Within r2SCAN meta-GGA, V3PtC in Pm-3m (remark: metallic, and in good metals electrons carry most of the heat) is found to have a B/G of 1.61, a longitudinal wave velocity of 6.55 km/s, a transverse elastic wave velocity v_t of 3.82 km/s, an average acoustic velocity of 4.23 km/s, a Θ_D of 544 K and a κ_min of 1.5 W/m-K.
Within r2SCAN meta-GGA, La2CuAu4Ga3 in P-4m2 (remark: metallic, and in good metals electrons carry most of the heat) is found to have a B/G of 4.55, a longitudinal wave velocity of 3.50 km/s, a transverse elastic wave velocity v_t of 1.44 km/s, an average acoustic velocity of 1.63 km/s, a Θ_D of 177 K and a κ_min of 0.47 W/m-K.
C19H16N2O4 in P1 was studied in r2SCAN+rVV10, where its B/G equals 2.15, its longitudinal wave velocity equals 4.46 km/s, its transverse elastic wave velocity v_t equals 2.39 km/s, its average acoustic velocity equals 2.67 km/s, its Θ_D equals 382 K and its κ_min equals 1.2 W/m-K.
Within r2SCAN meta-GGA, Mg14CdZnO16 in P4/mmm is found to have a B/G of 1.39, a longitudinal wave velocity of 8.82 km/s, a transverse elastic wave velocity v_t of 5.34 km/s, an average acoustic velocity of 5.91 km/s, a Θ_D of 827 K and a κ_min of 2.4 W/m-K.
Y3Zr2Sb3 in P6_3/mcm was studied in r2SCAN+rVV10 (remark: metallic, and in good metals electrons carry most of the heat), where its B/G equals 1.68, its longitudinal wave velocity equals 4.85 km/s, its transverse elastic wave velocity v_t equals 2.80 km/s, its average acoustic velocity equals 3.10 km/s, its Θ_D equals 316 K and its κ_min equals 0.68 W/m-K.
Within r2SCAN meta-GGA, Ti6Ni7 in R-3m (remark: metallic, and in good metals electrons carry most of the heat) is found to have a B/G of 2.05, a longitudinal wave velocity of 6.55 km/s, a transverse elastic wave velocity v_t of 3.56 km/s, an average acoustic velocity of 3.97 km/s, a Θ_D of 503 K and a κ_min of 1.4 W/m-K.
Within r2SCAN meta-GGA, YNb6Sn6 in P6/mmm (remark: metallic, and in good metals electrons carry most of the heat) is found to have a B/G of 1.54, a longitudinal wave velocity of 5.37 km/s, a transverse elastic wave velocity v_t of 3.16 km/s, an average acoustic velocity of 3.50 km/s, a Θ_D of 376 K and a κ_min of 0.84 W/m-K.
Y3Mg3IrPtCu in P-6 was studied in r2SCAN meta-GGA (remark: metallic, and in good metals electrons carry most of the heat), where its B/G equals 3.08, its longitudinal wave velocity equals 4.13 km/s, its transverse elastic wave velocity v_t equals 1.96 km/s, its average acoustic velocity equals 2.21 km/s, its Θ_D equals 239 K and its κ_min equals 0.59 W/m-K.
Within r2SCAN meta-GGA, VIr3Al2 in P4/mmm (remark: metallic, and in good metals electrons carry most of the heat) is found to have a B/G of 1.81, a longitudinal wave velocity of 5.66 km/s, a transverse elastic wave velocity v_t of 3.19 km/s, an average acoustic velocity of 3.55 km/s, a Θ_D of 443 K and a κ_min of 1.2 W/m-K.
NbVGeC in P-3m1 was studied in r2SCAN meta-GGA (remark: metallic, and in good metals electrons carry most of the heat), where its B/G equals 1.92, its longitudinal wave velocity equals 6.74 km/s, its transverse elastic wave velocity v_t equals 3.73 km/s, its average acoustic velocity equals 4.16 km/s, its Θ_D equals 526 K and its κ_min equals 1.4 W/m-K.
Within r2SCAN meta-GGA, ZrIrAl in P-62m (remark: metallic, and in good metals electrons carry most of the heat) is found to have a B/G of 3.71, a longitudinal wave velocity of 4.93 km/s, a transverse elastic wave velocity v_t of 2.19 km/s, an average acoustic velocity of 2.48 km/s, a Θ_D of 285 K and a κ_min of 0.77 W/m-K.
Within r2SCAN meta-GGA, LaYNiPd in Amm2 (remark: metallic, and in good metals electrons carry most of the heat) is found to have a B/G of 3.20, a longitudinal wave velocity of 3.84 km/s, a transverse elastic wave velocity v_t of 1.80 km/s, an average acoustic velocity of 2.03 km/s, a Θ_D of 213 K and a κ_min of 0.52 W/m-K.
Within r2SCAN+rVV10, ZnInAlSe4 in I-4 is found to have a B/G of 1.83, a longitudinal wave velocity of 3.86 km/s, a transverse elastic wave velocity v_t of 2.17 km/s, an average acoustic velocity of 2.41 km/s, a Θ_D of 244 K and a κ_min of 0.53 W/m-K.
Within r2SCAN meta-GGA, Co2ZnGa2 in P4/mbm (remark: metallic, and in good metals electrons carry most of the heat) is found to have a B/G of 2.26, a longitudinal wave velocity of 5.26 km/s, a transverse elastic wave velocity v_t of 2.78 km/s, an average acoustic velocity of 3.10 km/s, a Θ_D of 394 K and a κ_min of 1.1 W/m-K.
MnAu5Zn4 in P4/mmm was studied in r2SCAN meta-GGA (remark: metallic, and in good metals electrons carry most of the heat), where its B/G equals 5.48, its longitudinal wave velocity equals 3.47 km/s, its transverse elastic wave velocity v_t equals 1.33 km/s, its average acoustic velocity equals 1.51 km/s, its Θ_D equals 179 K and its κ_min equals 0.54 W/m-K.
Within r2SCAN meta-GGA, Zr4N3 in C2/m (remark: metallic, and in good metals electrons carry most of the heat) is found to have a B/G of 1.89, a longitudinal wave velocity of 7.16 km/s, a transverse elastic wave velocity v_t of 3.99 km/s, an average acoustic velocity of 4.44 km/s, a Θ_D of 551 K and a κ_min of 1.5 W/m-K.
Within r2SCAN+U, BaNi(SeO4)2 in R-3 is found to have a B/G of 1.65, a longitudinal wave velocity of 4.52 km/s, a transverse elastic wave velocity v_t of 2.62 km/s, an average acoustic velocity of 2.91 km/s, a Θ_D of 362 K and a κ_min of 0.95 W/m-K.
Within r2SCAN meta-GGA, Ir2ZrSn in P6_3/mmc (remark: metallic, and in good metals electrons carry most of the heat) is found to have a B/G of 3.14, a longitudinal wave velocity of 4.61 km/s, a transverse elastic wave velocity v_t of 2.18 km/s, an average acoustic velocity of 2.45 km/s, a Θ_D of 278 K and a κ_min of 0.72 W/m-K.
Pd8Al2Si in C2/m was studied in r2SCAN meta-GGA (remark: metallic, and in good metals electrons carry most of the heat), where its B/G equals 3.82, its longitudinal wave velocity equals 4.81 km/s, its transverse elastic wave velocity v_t equals 2.12 km/s, its average acoustic velocity equals 2.39 km/s, its Θ_D equals 290 K and its κ_min equals 0.84 W/m-K.
Sc3VO in P4/mmm was studied in r2SCAN meta-GGA (remark: metallic, and in good metals electrons carry most of the heat), where its B/G equals 1.66, its longitudinal wave velocity equals 6.76 km/s, its transverse elastic wave velocity v_t equals 3.91 km/s, its average acoustic velocity equals 4.34 km/s, its Θ_D equals 497 K and its κ_min equals 1.2 W/m-K.
Ag6GeO4(SeO4) in I41/amd was studied in r2SCAN meta-GGA, where its B/G equals 3.44, its longitudinal wave velocity equals 3.98 km/s, its transverse elastic wave velocity v_t equals 1.82 km/s, its average acoustic velocity equals 2.06 km/s, its Θ_D equals 252 K and its κ_min equals 0.72 W/m-K.
BaGa3 in P6_3/mmc was studied in r2SCAN meta-GGA (remark: metallic, and in good metals electrons carry most of the heat), where its B/G equals 2.70, its longitudinal wave velocity equals 3.21 km/s, its transverse elastic wave velocity v_t equals 1.60 km/s, its average acoustic velocity equals 1.79 km/s, its Θ_D equals 180 K and its κ_min equals 0.40 W/m-K.
TiNbV in P4/nmm was studied in r2SCAN meta-GGA (remark: metallic, and in good metals electrons carry most of the heat), where its B/G equals 3.62, its longitudinal wave velocity equals 5.23 km/s, its transverse elastic wave velocity v_t equals 2.35 km/s, its average acoustic velocity equals 2.65 km/s, its Θ_D equals 309 K and its κ_min equals 0.85 W/m-K.
Within r2SCAN meta-GGA, HfZrAl6 in I4mm (remark: metallic, and in good metals electrons carry most of the heat) is found to have a B/G of 1.23, a longitudinal wave velocity of 6.67 km/s, a transverse elastic wave velocity v_t of 4.17 km/s, an average acoustic velocity of 4.59 km/s, a Θ_D of 531 K and a κ_min of 1.3 W/m-K.